Simulation summary

We ran DFT-r2SCAN on Mg2PbSnTe4 [Pmm2] and found that its hole effective mass (harmonic mean over directions) is 0.236 m₀.
We ran r2SCAN+rVV10 on Na2SrGeI6 [R3, #146] and found that its Ge NQCC (absolute value) is 0.217 MHz and its highest NQR transition frequency for Ge is 0.036 MHz.
We ran r2SCAN+rVV10 on AlSb2S4Br [C2/m] and found that its n(Br 4p) per atom summed over filled states is 5.5 and its band center ε_4p − E_VBM of occupied Br states is -1.94 eV.
We ran r2SCAN with HSE06 band edges on a fluorine self-interstitial (F_i) in InF3 [R-3c, #167] (in the growth that favours it most) and found that its formation energy E_f of the defect with charge +1 for a Fermi level at the top of the valence band is 0.53 eV, its formation energy E_f of the defect with charge 0 for a Fermi level at the top of the valence band is 1.94 eV and its formation energy E_f of the defect with charge -1 for a Fermi level at the top of the valence band is 4.59 eV.
We ran r2SCAN+rVV10 on the ordered CdTe0.25Se0.5S0.25(102) surface [I-42m, #121] (top layer Cd4TeSe2S, then Cd4TeSe2S) and found that its outward displacement of the outermost Cd atoms relative to the slab centre is -0.52 Å, its outward displacement of the outermost Se atoms relative to the slab centre is 0.18 Å, its outward displacement of the outermost Te atoms relative to the slab centre is 0.36 Å and its outward displacement of the outermost S atoms relative to the slab centre is 0.10 Å.
We ran r2SCAN+rVV10 with HSE06 band edges on P42/nmc Zn3P2(001) on P-4m2 Ga2AsP(001) [zincblende (100)] and found that its valence band offset ΔE_v (positive if lower in Ga2AsP) is 0.48 eV and its conduction band offset ΔE_c (positive if lower in Ga2AsP) is -0.11 eV.
When Fe2Ga [P-62m, #189] is calculated with DFT-r2SCAN, the maximum ρλ over the transport axes is 12.8 ×10⁻¹⁶ Ω m² and the spin polarization of the current is 77 %.
We ran DFT-r2SCAN on CaIr(BO3)2 [R-3, #148] and found that its B/G is 2.58, its longitudinal wave speed c_L is 6.26 km/s, its transverse elastic wave velocity v_t is 3.16 km/s, its mean sound speed is 3.55 km/s, its T_D is 481 K and its κ_ph,min is 1.5 W m-1 K-1.
We ran DFT-r2SCAN on Ca2Ni3ZnP4 [P-4m2, #115] and found that its 3d-projected local density of states at the Fermi level per eV per calcium atom is 0.12, its 3d-projected local density of states at the Fermi level per eV per nickel atom is 0.47, its 3d-projected local density of states at the Fermi level per eV per zinc atom is 0.015 and its 3p-projected local density of states at the Fermi level per eV per phosphorus atom is 0.27.
We ran r2SCAN with spin–orbit coupling on C13H17BrO5S [P21, #4] and found that its spin-orbit-induced spin splitting in the valence band is 0.00 meV and its conduction band spin-splitting energy is 0.00 meV.
When CsAg5Te3 [P42/mnm, #136] is calculated with BLYP (remark: it relaxed far from the starting structure), the heat of formation is -0.33 eV atom⁻¹.
We ran DFT-PBEsol on Sn4GeSi3 [R3m] (+6.75% shear strain between [1-100] and [0001]) and found that its average DOS within approximately ±0.2 eV of the Fermi level is 0.234 states/eV per atom, its strain energy is 9.800 meV per atom and its τ is 1.729 GPa.